First-principles data

Y3Ge2 (P4/mbm, tetragonal) was studied in r²SCAN, where its real part of the dielectric constant at a wavelength of 633 nm equals 8.8 and its optical dielectric constant (imaginary part, 633 nm) equals 16.